First-principles data

Q: What does r2SCAN+SOC give for an Y-on-Ba substitution in BaTeSe2 (P4mm, tetragonal) (1 in 8) (remark: doubtful: it includes the strain energy of another functional's geometry)?
A: The substitution energy E_sub is 1.1 eV.

Q: What does MACE-MPA-0 (machine-learned potential) give for Zn substituting for As (3-fold site) in Ca3Cu2Mn2As4 (P-3m1) (1 in 12)?
A: The substitution energy E_sub is 2.3 eV.

Task: estimate the r2SCAN+D4 result for I substituting for Te (site 1 of 5) in CdHg5SeTe5 (P1) (1 in 10) (remark: doubtful: it includes the strain energy of another functional's geometry).
Answer: substitution energy E_sub -0.1 eV

Task: estimate the r2SCAN result for a P-on-C substitution (site 3 of 8) in Ti3Si5C8 (Pm, monoclinic) (1 in 16).
Answer: substitution energy E_sub 1.5 eV

Q: What does r2SCAN give for B substituting for N (site 1 of 5) in Ti3Cr3CN5 (P3m1) (1 in 20) (remark: not the ground state)?
A: The substitution energy E_sub is 2.7 eV.

Q: What does rev-vdW-DF2 give for Pt substituting for Si in FeB-type TiSi (Pnma) (1 in 16) (remark: doubtful: it includes the strain energy of another functional's geometry)?
A: The substitution energy E_sub is 0.5 eV.

Q: What does MACE-MPA-0 (machine-learned potential) give for a W-on-Ti substitution (site 2 of 3) in Ti10Ga6N (P-31m, trigonal) (1 in 20)?
A: The substitution energy E_sub is 0.6 eV.

Q: What does HSE06 give for Ru substituting for Ge in rutile GeO2 (P42/mnm) (1 in 8)?
A: The substitution energy E_sub is 1.9 eV.

Q: What does LAK give for a S-on-P substitution (next to 4 Al) in In2Al3P2As3 (Cm, monoclinic) (1 in 6) (remark: doubtful: it includes the strain energy of another functional's geometry)?
A: The substitution energy E_sub is 0.7 eV.

Task: estimate the r2SCAN+SOC result for a Te-on-Se substitution in PtBi2Se (R-3m, rhombohedral) (1 in 7) (remark: doubtful: it includes the strain energy of another functional's geometry).
Answer: substitution energy E_sub 0.3 eV

Task: estimate the r2SCAN+SOC result for an In-on-Ga substitution (site 4 of 5) in Ga5Al3N5P3 (P3m1, trigonal) (1 in 15).
Answer: substitution energy E_sub 1.8 eV

Q: What does SevenNet-0 (machine-learned potential) give for a N-on-O substitution (site 2 of 4) in Ti3SnO8 (P2, monoclinic) (1 in 32)?
A: The substitution energy E_sub is 4.1 eV.

Q: What does HSE06 give for a P-on-S substitution (site 2 of 3) in Cd3Zn4S3Te4 (R3m, rhombohedral) (1 in 9) (remark: doubtful: it includes the strain energy of another functional's geometry)?
A: The substitution energy E_sub is 2.1 eV.

Q: What does optB88-vdW give for Sb substituting for Nb (site 2 of 3) in Nb3WSeTe7 (Cm) (1 in 9) (remark: doubtful: it includes the strain energy of another functional's geometry)?
A: The substitution energy E_sub is 2.8 eV.

Q: What does r2SCAN give for Mn substituting for Ru (site 1 of 2) in RuCu3O6 (R-3) (1 in 4)?
A: The substitution energy E_sub is -2.0 eV.

Task: estimate the PBEsol result for an In-on-Hf substitution in hafnium disilicide (C2/c, monoclinic) (1 in 10).
Answer: substitution energy E_sub 4.9 eV